Simulation summary

r2SCAN predicts that Ti3Se (Cmcm) (remark: metallic, and in good metals electrons carry most of the heat) has an electronic heat conductivity λ_e at 300 K by the Wiedemann–Franz–Lorenz law of 8.4 W/m-K, a Pugh's ratio B/G of 1.97, a longitudinal wave speed c_L of 6.33 km s⁻¹, a speed of sound (transverse waves) of 3.48 km s⁻¹, an average sound speed v_avg of 3.88 km s⁻¹, a θ_D of 456 K and a κ_min of 1.2 W/m-K. r²SCAN-L gives PdBaGe₃ (I4mm, No. 107) (P = 1 GPa) a cell volume per atom of 21.9 A^3/atom. r2SCAN predicts that In₄SrBa (Imm2, No. 44) has a volume-normalized absorption cross section of a small nanosphere in water (400–700 nm) of 12 μm²/μm³ and a volume-normalized absorption cross section of a small nanosphere in water (700–1350 nm) of 3.7 μm²/μm³. r²SCAN shifted to the HSE06 gap predicts that LaGa₃B₄O₁₂ (R32, No. 155) has a n(E ⊥ c) at 589 nm of 1.82 and a refractive index along the c axis at 589 nm of 1.75. r2SCAN predicts that the (010) CoFe₅Ge₆ surface (P2/m, No. 10) (terminated by half a layer of Ge, with Fe₅CoGe₂ beneath) has an average surface energy of the two slab faces of 1.18 J/m² and a mean tensile surface stress averaged over in-plane directions of 2.2 N/m. r2SCAN predicts that Al₂Cu₃Zr (P6/mmm, No. 191) has a Cu NQCC (absolute value) of 16.4 MHz, a position of the highest-frequency peak in the copper NQR spectrum of 8.20 MHz, a principal EFG component V_zz at the Al site of -1.61 ×10²¹ V/m², an Al quadrupolar asymmetry parameter η_Q of 0.00, an Al NQCC (absolute value) of 5.71 MHz and a position of the highest-frequency peak in the aluminum NQR spectrum of 1.71 MHz. r2SCAN predicts that CuSi3 (Cmcm) has an E_f of 0.27 eV per atom. r²SCAN+rVV10 with HSE06 band edges predicts that cubic LaCd(110) on rhombohedral RbNdO₂(101̄4) (remark: this method failed a lab check: a barrier's change between two metals on one substrate; 4f levels left out) has an n-SBH of 0.52 eV and a p-SBH of 4.27 eV. r²SCAN + spin-orbit coupling gives negative charge carriers (e⁻) in clinobarylite (Be₂BaSi₂O₇) a Seebeck coefficient at 900 K and a carrier concentration of 1e+18 cm⁻³ of -536 uV/K, a Seebeck coefficient at 900 K and a carrier concentration of 1e+19 cm⁻³ of -339 uV/K and a Seebeck coefficient at 900 K and a carrier concentration of 1e+20 cm⁻³ of -158 uV/K. LDA predicts that the (110) RuTaZr surface (I4mm, No. 107) (film 11.3 angstroms in thickness) has a near-Fermi-level density of states (DOS, window half-width ≈ 0.2 eV) of 0.846 states/eV per atom. PBEsol gives PbAu₃La₄ (Pmm2, No. 25) a compression modulus of 67 GPa. PBEsol gives Sc4As2PSe (P2/m) a cell volume per atom of 19.4 A^3/atom. r²SCAN+rVV10 gives C₁₉H₁₂N₂O₂ (C222₁, No. 20) an E above hull of 230 meV atom⁻¹, a cohesive energy of 5.48 eV per atom and a density of 1.49 g/cm^3. r2SCAN gives LaCsSiO₄ (P2₁/m, No. 11) a mean Bader charge on cesium atoms of 0.88 e, a mean Bader charge on lanthanum atoms of 2.19 e, a mean Bader charge on silicon atoms of 3.28 e and a mean Bader charge on oxygen atoms of -1.59 e. HSE06+D3(BJ) gives AlNH2 (P3m1) (on the lattice of GaNH2) a calculated minimum direct band gap of 6.438 eV. PBEsol gives MoNb₃CN₂ (Immm, No. 71) a cell volume per atom of 11.6 A^3/atom. HSE06+D3(BJ) predicts that VS₃ (Cmcm, No. 63) (constrained to the NbS₃ lattice) has a net magnetization of 0.25 μB per atom. PBEsol predicts that Sc₂MgB₆ (P6/mmm, No. 191) (remark: without LO-TO splitting) has an ω_max(Γ) of 777 1/cm. r2SCAN gives NbIrZnO₆ (P4₂nm, No. 102) an in-plane (ab) hole effective mass of 7.3 mₑ and a hole effective mass along the c axis of 1.3 mₑ. r²SCAN+rVV10 predicts that SnBF₄I (C2/m, No. 12) has an energy separation ΔE to the next valence band of 0.29 eV. r²SCANh gives LaMg3Sb5Se6S6 (Cm) a calculated E_g (with SOC) of 2.16 eV, a density of 4.27 g/cm^3 and an energy above the convex hull of competing phases of 45 meV atom⁻¹. r2SCAN predicts that the neutral V_N defect in KB₃CN₂ (Cmcm, No. 63) (remark: unsure) has a M_tot(with vacancy) − M_tot(pristine) of 0.00 Bohr magnetons. r2SCAN predicts that Ni2GaSi (P4/mmm) has a real dielectric function ε_1(633 nm) of -2.3 and an imaginary dielectric function ε_2(633 nm) of 19. r²SCAN + spin-orbit coupling predicts that CrK₂S₃ (C2/c, No. 15) has a MCA constant of 0.12 MJ/m³, a magnetic anisotropy energy (MAE) of 0.11 meV per magnetic atom and a spin part of the magnetisation of 0.16 T. r2SCAN gives TbPtSb (F-43m) a per-axis rms displacement of Tb atoms from equilibrium at 0 K of 0.031 Å, a per-axis rms displacement of Pt atoms from equilibrium at 0 K of 0.033 Å and a per-axis rms displacement of Sb atoms from equilibrium at 0 K of 0.034 Å. r2SCAN gives Al₃Au₄CuLa₂ (P4̄m2, No. 115) a 450 nm reflectance of 52 %, a 550 nm reflectance of 56 %, a 633 nm reflectance of 57 % and a 650 nm reflectance of 58 %. r2SCAN gives the (110) RuFeTiSi surface (F4̄3m, No. 216) (non-spin-polarized) a γ_surf of 2.78 J/m². PBEsol gives Cs2SnCl4Br2 (I4/mmm) a c33 of 15.68 GPa, a c44 of 7.43 GPa, an isotropic Poisson ratio (VRH) of 0.263, a longitudinal sound speed in the polycrystalline material of 2.202 km s⁻¹, a polycrystalline shear wave velocity of 1.249 km s⁻¹ and a Debye temperature Θ_D from the average sound velocity of 129.8 K. r²SCAN+rVV10 predicts that CaRb₂GeBr₆ (Fm3̄m, No. 225) has an E above hull of 57 meV atom⁻¹, a cohesive energy of 3.33 eV per atom and a density of 3.68 g/cm^3. r2SCAN predicts that Fe4NiPt5 (P4/mmm) has a mean Bader charge on iron atoms of 0.78 e, a mean Bader charge on nickel atoms of 0.40 e and a mean Bader charge on platinum atoms of -0.70 e. r²SCAN+rVV10 gives AuSe₆Br₂ (P1̄, No. 2) a density of states effective mass for electrons of 4.2 mₑ, a conduction-band effective DOS at 300 K of 2.2e+20 cm⁻³, an energy distance to the next-lowest conduction band with the same spin orientation of 0.77 eV, a m_h of 1.7 mₑ, an effective hole mass for density of states calculations of 3.8 mₑ and an effective DOS N_v (T = 300 K) of 1.8e+20 cm⁻³. HSE06 predicts that Ca2AuZn2 (Immm) has a Debye temperature Θ_D from the average sound velocity of 237.9 K.